Computed values

Ti2ZrS2Se4 (P3m1) was studied in rev-vdW-DF2, where its conventional cell volume (Z = 1) equals 202.8 Å³ and its volume per atom equals 22.54 Å³.
ScBi4Se7 (P-3m1) was studied in rVV10, where its unit cell volume (Z = 1) equals 347.6 Å³.
TaAuCuZn (F-43m, #216) was studied in LDA, where its unit cell volume (Z = 4) equals 232.8 Å³.
Within GGA-PBE, Li2RhGa (F-43m, #216) is found to have a unit cell volume of 217.6 Å³ and a number of formula units Z of 4.
tetragonal YOCl (P4/nmm, #129) was studied in GGA-PBEsol, where its cell volume V (Z = 2) equals 98.13 Å³.
Within GGA-PBE, Zr6AlSiC4 (P-6m2, #187) is found to have a unit cell volume (12 atoms) of 187.4 Å³.
V3Co (Pm-3n) was studied in GGA-PBEsol, where its unit-cell volume equals 96.70 Å³, its number of formula units Z equals 2 and its volume per atom equals 12.09 Å³.
Sc3RhZn2 (P4/mmm, #123) was studied in GGA-PBEsol, where its conventional cell volume (6 atoms) equals 104.3 Å³.
TaSi2N4 (R3m, #160) was studied in r²SCAN, where its cell volume V (hexagonal axes) equals 233.3 Å³, its number of atoms in the cell equals 21 and its volume per atom equals 11.11 Å³.
Bi2RuO5 (P-1, #2) was studied in r2SCAN+rVV10, where its unit cell volume (16 atoms) equals 231.0 Å³ and its volume per atom equals 14.44 Å³.
Within r2SCAN-L, Zr3Mn2Pd (P4/mmm) is found to have a unit cell volume (Z = 1) of 102.2 Å³.
Within GGA-PBEsol, TaPt2Ga (Fm-3m, #225) is found to have a unit cell volume (Z = 4) of 252.6 Å³.
YNb3Se6 (P6_322, #182) was studied in r²SCAN, where its unit-cell volume equals 457.8 Å³, its number of formula units Z equals 2 and its volume per atom equals 22.89 Å³.
Within GGA-PBE, MnTe2 (Pa-3, #205) is found to have a unit-cell volume (Z = 4) of 298.2 Å³ and a volume per atom of 24.85 Å³.
Within r²SCAN, TiMoRu2 (Cmcm) is found to have a volume of the unit cell of 232.6 Å³ and a number of atoms in the cell of 16.
Within r2SCAN+rVV10, MnSeF (P3m1) is found to have a unit cell volume (Z = 1) of 52.38 Å³ and a volume per atom of 17.46 Å³.
Tl2GeO3 (P-1, #2) was studied in HSE, where its unit-cell volume (24 atoms) equals 489.4 Å³.
Fe3Ni2 (C2/m) was studied in HSE, where its unit cell volume (10 atoms) equals 119.2 Å³.
tau-boride Ni21Sn2B6 was studied in r²SCAN, where its cell volume (Z = 4) equals 1153 Å³.
Ca3LuNP2 (Immm, #71) was studied in r²SCAN, where its unit-cell volume (14 atoms) equals 303.6 Å³.
Within r2SCAN+rVV10, Li4Pa3NpTe8 (R-3m, #166) is found to have a unit cell volume (hexagonal axes) of 1382 Å³, a number of formula units Z of 3 and a volume per atom of 28.79 Å³.
HfZr2N (C222_1, #20) was studied in r2SCAN+rVV10, where its unit-cell volume equals 285.8 Å³ and its number of atoms in the cell equals 16.
chalcopyrite-type CuPN2 was studied in rev-vdW-DF2, where its volume of the conventional unit cell (Z = 4) equals 154.7 Å³.
Rh2Bi3I2 (R-3m, #166) was studied in r2SCAN+D4, where its cell volume (hexagonal axes, Z = 3) equals 629.4 Å³.